DFT results

HSE06 + SOC run on Sr4SnTe5 (I4/mmm), holes finished: Seebeck coefficient S at T = 600 K and doping concentration 1e+18 cm⁻³ = 464 uV/K, Seebeck coefficient S at T = 600 K and doping concentration 1e+19 cm⁻³ = 267 uV/K, Seebeck coefficient S at T = 600 K and doping concentration 1e+20 cm⁻³ = 99 uV/K, Seebeck coefficient S at T = 600 K and doping concentration 1e+21 cm⁻³ = 55 uV/K
r2SCAN + SOC run on C8H6CdClN3O3S (P21), holes finished: Seebeck coefficient S at T = 600 K and doping concentration 1e+18 cm⁻³ = 723 uV/K, Seebeck coefficient S at T = 600 K and doping concentration 1e+19 cm⁻³ = 524 uV/K, Seebeck coefficient S at T = 600 K and doping concentration 1e+20 cm⁻³ = 326 uV/K, Seebeck coefficient S at T = 600 K and doping concentration 1e+21 cm⁻³ = 126 uV/K
HSE06 + SOC run on La₃ONSe₂ (C2/m), electron carriers finished: Seebeck coefficient S at T = 600 K and doping concentration 1e+18 cm⁻³ = -607 uV/K, Seebeck coefficient S at T = 600 K and doping concentration 1e+19 cm⁻³ = -410 uV/K, Seebeck coefficient S at T = 600 K and doping concentration 1e+20 cm⁻³ = -225 uV/K, Seebeck coefficient S at T = 600 K and doping concentration 1e+21 cm⁻³ = -97 uV/K
r2SCAN + SOC run on MgPSeS2 (C2/m), electrons finished: Seebeck coefficient S at T = 600 K and doping concentration 1e+18 cm⁻³ = -640 uV/K, Seebeck coefficient S at T = 600 K and doping concentration 1e+19 cm⁻³ = -443 uV/K, Seebeck coefficient S at T = 600 K and doping concentration 1e+20 cm⁻³ = -250 uV/K, Seebeck coefficient S at T = 600 K and doping concentration 1e+21 cm⁻³ = -95 uV/K